Computed values

MnP-type NiSi (space group Pnma) was studied in BEEF-vdW, where its unit cell volume (8 atoms) equals 98.22 Å³.
Within vdW-DF3-opt2, SbPO4 (space group P21/m) is found to have a unit cell volume of 162.5 Å³, a number of atoms in the cell of 12 and a volume per atom of 13.54 Å³.
Within r²SCAN+rVV10, KLa(CO$_{3}$)$_{2}$ (space group R$\bar{3}$) is found to have a unit cell volume (hexagonal axes) of 450.3 Å³ and a number of formula units Z of 3.
LaCuSn$_{2}$ intermetallic (space group Cmcm) was studied in r2SCAN, where its unit cell volume (Z = 4) equals 391.4 Å³.
Within EAM (force field), CuAl$_{3}$ intermetallic (space group P2/c) is found to have a unit cell volume (8 atoms) of 124.4 Å³.
Within PBEsol, In3AlSb2As2 (space group C2) is found to have a unit cell volume of 475.8 Å³ and a number of formula units Z of 2.
Mg4ZnIn5 (space group P-1) was studied in r2SCAN, where its unit cell volume equals 222.5 Å³, its number of formula units Z equals 1 and its volume per atom equals 22.25 Å³.
Ba$_{2}$MgSeO$_{6}$ (space group Fm$\bar{3}$m) was studied in MN15, where its unit cell volume equals 495.8 Å³ and its number of atoms in the cell equals 40.
the barium silver gold oxide Ba$_{2}$AgAuO$_{4}$ (space group C2/m) was studied in r2SCAN, where its unit cell volume (16 atoms) equals 287.4 Å³.
KAgF3 (space group Pnma) was studied in PET-MAD-S 1.6 (machine-learned potential), where its unit cell volume (Z = 4) equals 317.6 Å³.
the potassium sodium molybdenum oxide KNaMo$_{3}$O$_{10}$ (space group Pnma) was studied in r²SCAN+U, where its unit cell volume (Z = 4) equals 857.4 Å³ and its volume per atom equals 14.29 Å³.
AlPO4 (space group P21) was studied in PBEsol, where its unit cell volume equals 189.6 Å³, its number of atoms in the cell equals 12 and its volume per atom equals 15.80 Å³.
CuAl$_{2}$O$_{4}$ spinel was studied in PBEsol, where its unit cell volume equals 527.3 Å³ and its number of atoms in the cell equals 56.
Within r2SCAN, the rubidium silver telluride RbAgTe (space group P$\bar{6}$m2) is found to have a unit cell volume (Z = 1) of 104.5 Å³.
Within r2SCAN, CuIrO3 (space group P-1) is found to have a unit cell volume (80 atoms) of 837.6 Å³ and a volume per atom of 10.47 Å³.
cubic SrMoO3 (space group Pm-3m) was studied in PBEsol, where its unit cell volume equals 61.84 Å³ and its number of atoms in the cell equals 5.